crystal; space group; theory; remark; result
Ta3Te; Pm-3n; LDA; -; "cell volume 141.8 Å³; number of atoms in the cell 8"
COSe; R3m; LDA; -; "cell volume (hexagonal axes) 178.1 Å³; number of atoms in the cell 9"
cubic double perovskite Sr2GaSbO6; -; HSE06; -; "cell volume 486.8 Å³; number of formula units Z 4"
SnGe3; P-6m2; GFN1-xTB (tight binding); -; "cell volume 210.8 Å³; number of atoms in the cell 8"
full-Heusler ZrCo2Ga; Fm-3m; LDA; -; "cell volume 207.5 Å³; number of atoms in the cell 16; volume per atom 12.97 Å³"
SrCoNi4; Cmmm; r2SCAN; -; cell volume (Z = 2) 172.4 Å³
gallium nitride; Fmm2; LDA; doubtful: it relaxed to a cell whose proportions differ from the given one's by over 8%; "cell volume (Z = 4) 99.11 Å³; volume per atom 12.39 Å³"
Li3GaAs2Mo2O14; P-1; r2SCAN; -; "cell volume 249.2 Å³; number of atoms in the cell 22"
SmNiCd4; Cmcm; PBE; -; "cell volume 530.2 Å³; number of formula units Z 4"
MnPdAgIn; F-43m; MACE-MPA-0 (machine-learned potential); -; cell volume (Z = 4) 277.4 Å³
fluorite-type mercuric fluoride; -; r2SCAN; -; "cell volume 170.6 Å³; number of formula units Z 4"
Sr2AuAs; R3m; r2SCAN+D3(BJ); -; "cell volume (hexagonal axes) 390.0 Å³; number of formula units Z 3; volume per atom 32.50 Å³"
Tl3UNp2Te6; C2/m; r2SCAN+rVV10; -; "cell volume 857.3 Å³; number of formula units Z 2"
Ba2GeSe2TeS; Pm; r2SCAN; -; cell volume (Z = 2) 457.6 Å³
CaV2F8; I4/mmm; PBE+U; -; "cell volume 272.1 Å³; number of formula units Z 2"
MnCo2Se6; C2/m; LDA; -; "cell volume 313.7 Å³; number of formula units Z 2; volume per atom 17.43 Å³"
Sr2MnNbO6; Pnma; r2SCAN+U; -; "cell volume 503.6 Å³; number of atoms in the cell 40"
ZrNi4Au; F-43m; HISS; -; "cell volume 307.5 Å³; number of atoms in the cell 24; volume per atom 12.81 Å³"
α-zirconium; -; PBE; -; cell volume (2 atoms) 46.77 Å³
Ba4Ge3O10; C2/c; r2SCAN; -; cell volume (136 atoms) 2293 Å³
Mg2PbSe3; C2/m; LDA; -; "cell volume 267.9 Å³; number of formula units Z 2"
Li3Ca3Zn5Sn; Imm2; PET-MAD-S 1.6 (machine-learned potential); -; "cell volume 507.8 Å³; number of formula units Z 2"
Hf5Ag; P4/mmm; MS2; -; "cell volume (6 atoms) 123.8 Å³; volume per atom 20.63 Å³"
Ag10Cu2Sn3Sb; Pm; PBE; -; "cell volume 299.0 Å³; number of formula units Z 1"